- tetragonal rubidium potassium cadmium chloride RbKCdCl4 [I4mm, #107]: r²SCAN+rVV10 electric field gradient Vzz at Rb -2.04 ×10²¹ V/m², Rb quadrupolar asymmetry parameter ηQ 0.00, magnitude of e²qQ/h at the Rb site 6.57 MHz, highest zero-field quadrupole resonance frequency of the Rb nuclei 3.28 MHz, electric field gradient Vzz at K -0.71 ×10²¹ V/m², K quadrupolar asymmetry parameter ηQ 0.00
- Pb6LaO7Cl [C2/m]: r²SCAN+rVV10 electric field gradient Vzz at La 5.68 ×10²¹ V/m², La quadrupolar asymmetry parameter ηQ 0.35, magnitude of e²qQ/h at the La site 28.3 MHz, highest zero-field quadrupole resonance frequency of the La nuclei 5.99 MHz, electric field gradient Vzz at Cl -0.51 ×10²¹ V/m², Cl quadrupolar asymmetry parameter ηQ 0.81
- trigonal Nb-W-Mo compound NbWMo [P3m1, #156]: DFT (r2SCAN) electric field gradient Vzz at Nb 2.33 ×10²¹ V/m², Nb quadrupolar asymmetry parameter ηQ 0.00, magnitude of e²qQ/h at the Nb site 18.0 MHz, highest zero-field quadrupole resonance frequency of the Nb nuclei 3.00 MHz, electric field gradient Vzz at W -3.92 ×10²¹ V/m², W quadrupolar asymmetry parameter ηQ 0.00
- monoclinic Y6P3Se2S [C2/m, #12]: DFT (r2SCAN) electric field gradient Vzz at Se -0.51 ×10²¹ V/m², Se quadrupolar asymmetry parameter ηQ 0.96, electric field gradient Vzz at S 0.31 ×10²¹ V/m², S quadrupolar asymmetry parameter ηQ 0.16, magnitude of e²qQ/h at the S site 0.526 MHz, highest zero-field quadrupole resonance frequency of the S nuclei 0.264 MHz
- orthorhombic silver magnesium fluoride Ag2MgF4 [Cmmm, #65]: DFT (r2SCAN) electric field gradient Vzz at Ag -7.87 ×10²¹ V/m², Ag quadrupolar asymmetry parameter ηQ 0.09, electric field gradient Vzz at Mg 1.10 ×10²¹ V/m², Mg quadrupolar asymmetry parameter ηQ 0.53, magnitude of e²qQ/h at the Mg site 5.31 MHz, highest zero-field quadrupole resonance frequency of the Mg nuclei 1.52 MHz
- orthorhombic francium cobalt manganese sulfide Fr2CoMnS4 [Fddd, #70]: r²SCAN+rVV10 electric field gradient Vzz at Fr -8.22 ×10²¹ V/m², Fr quadrupolar asymmetry parameter ηQ 0.61, electric field gradient Vzz at Co -4.23 ×10²¹ V/m², Co quadrupolar asymmetry parameter ηQ 0.17, magnitude of e²qQ/h at the Co site 43.0 MHz, highest zero-field quadrupole resonance frequency of the Co nuclei 9.19 MHz
- monoclinic Rh-Sn-Bi compound Rh4Sn3Bi [Pm, #6]: DFT (r2SCAN) electric field gradient Vzz at Bi 20.3 ×10²¹ V/m², Bi quadrupolar asymmetry parameter ηQ 0.48, magnitude of e²qQ/h at the Bi site 207 MHz, highest zero-field quadrupole resonance frequency of the Bi nuclei 33.8 MHz
- monoclinic C6H20I4N2O2Pb [P2_1/c, #14]: r²SCAN+rVV10 electric field gradient Vzz at N -1.58 ×10²¹ V/m², N quadrupolar asymmetry parameter ηQ 0.98, magnitude of e²qQ/h at the N site 0.782 MHz, highest zero-field quadrupole resonance frequency of the N nuclei 0.778 MHz, electric field gradient Vzz at Pb -18.1 ×10²¹ V/m², Pb quadrupolar asymmetry parameter ηQ 0.13